Computed values

Task: estimate the GGA-PBE result for tetragonal germanium dioxide.
Answer: conventional cell volume 58.62 Å³ and number of atoms in the cell 6

Task: estimate the PET-OMAD-S (machine-learned potential) result for ZrTaSi (space group Fmmm, orthorhombic).
Answer: conventional cell volume (Z = 8) 411.1 Å³

Q: What does r²SCAN give for ThMnNi4 (space group F-43m)?
A: The conventional cell volume is 342.0 Å³ and the number of formula units Z is 4.

Q: What does r²SCAN give for sodalite-type SrB3C3?
A: The conventional cell volume is 115.8 Å³ and the number of formula units Z is 2.

Task: estimate the PET-MAD-S 1.6 (machine-learned potential) result for Ti3Mo3C2N4 (space group P-3m1).
Answer: conventional cell volume 122.4 Å³ and number of atoms in the cell 12

Task: estimate the r²SCAN result for WCo4Rh4 (space group Cm, monoclinic) (remark: doubtful).
Answer: conventional cell volume 232.5 Å³ and number of atoms in the cell 18

Task: estimate the DFT-LDA result for BaCu2Si (space group P63/mmc, hexagonal).
Answer: conventional cell volume (8 atoms) 161.0 Å³ and volume per atom 20.13 Å³

Q: What does DFT-LDA give for W2SSe3 (space group P-6m2)?
A: The conventional cell volume (12 atoms) is 226.0 Å³ and the volume per atom is 18.84 Å³.